r²SCAN gives the (101̄1) Ba₄SrCa₈ surface (space group R3̄m, no. 166) (terminated by half a plane of Ca, with Sr beneath) an E_vac − EF of 2.53 eV.

r²SCAN predicts that the (001) surface of NbCo2B (space group P21/c) (ending in Nb over B) has an E_vac − EF of 3.63 eV.

DFT-LDA predicts that the (100) LaNiAgSi₂ surface (space group P4/nmm, no. 129) (8.3 Å film) has an E_vac − EF of 4.13 eV.

r²SCAN gives the (111) HfTaFe₄ surface (space group F4̄3m, no. 216) (terminated by 3 Fe, with Ta beneath) an E_vac − EF of 4.64 eV.

r²SCAN predicts that the (401) surface of Pr2Ni (space group C2/m) (no spin) has an E_vac − EF of 2.60 eV.

r²SCAN predicts that the (011̄2) CaCu₂Al surface (space group R3̄m, no. 166) has an E_vac − EF of 3.33 eV.

r²SCAN predicts that the (110) Fe₅Si₃ surface (space group Im3̄m, no. 229) (Fe₂Si₂-terminated, with Fe₃Si beneath) has an E_vac − EF of 4.52 eV.

r²SCAN predicts that the (001) La₂PdCu surface (space group Amm2, no. 38) (La-terminated, with Pd beneath) has an E_vac − EF of 2.70 eV.

r²SCAN gives the (110) ZrAg₂ surface (space group I4/mmm, no. 139) (ZrAg₂-terminated, with ZrAg₂ beneath) an E_vac − EF of 4.42 eV.

r²SCAN+SOC gives an ultrathin sheet of Hf₂TiSe₂Te₄ an E_vac − EF of 5.05 eV.

r²SCAN+rVV10 gives the (100) Cu₂GeSe₄ surface (space group I4̄2m, no. 121) an E_vac − EF of 4.95 eV.

GGA-PBEsol gives the (101̄0) Mg₂RuGa surface (space group P6₃/mmc, no. 194) (14.9 Å film) an E_vac − EF of 3.72 eV.

r²SCAN predicts that the (110) surface of Ni9Sn (space group Cmmm) has an E_vac − EF of 4.63 eV.

r²SCAN+D3(BJ)-ATM predicts that the (100) LaScTiIr₂ surface (space group I4̄m2, no. 119) (6.4 Å film) has an E_vac − EF of 3.51 eV.

r²SCAN predicts that the (101) surface of Hf4NiP (space group P4/mcc) (ending in 2 Hf over NiP) has an E_vac − EF of 3.62 eV.

r²SCAN gives the (001) Rh₂Al₉ surface (space group P2₁/c, no. 14) (Rh-terminated, with 2 Al beneath) an E_vac − EF of 4.33 eV.

GGA-PBEsol gives the (010) Ba₄Ag₂N surface (space group P2₁/m, no. 11) (11.5 Å film) (remark: doubtful: the cells may differ in a second way, such as a distortion that only some of them made, so their differences needn't come from the stated change) an E_vac − EF of 2.14 eV.

r²SCAN+rVV10 predicts that the (20-21) surface of BaAl5 (space group P6/mmm) has an E_vac − EF of 3.23 eV.

optPBE-vdW predicts that a (10-10) film of KSrBi (about 10 Å thick, with P for the outermost Bi) has an E_vac − EF of 3.40 eV.

r²SCAN predicts that the (0001) surface of Re3H (space group R-3c) has an E_vac − EF of 4.75 eV.

r²SCAN gives the (101) BaLu₂O₄ surface (space group Pnma, no. 62) (Lu-terminated, with BaO beneath) an E_vac − EF of 3.73 eV.

r²SCAN predicts that the (001) Y₃Cu₂ surface (space group Cmmm, no. 65) (terminated by 2 Y, with YCu₂ beneath) has an E_vac − EF of 2.94 eV.

r²SCAN predicts that the (101̄2) La₂Y₃Ge₃ surface (space group P6₃/mcm, no. 193) has an E_vac − EF of 3.06 eV.

r²SCAN gives the (101) SrPt₂As₂ surface (space group I4/mmm, no. 139) an E_vac − EF of 4.57 eV.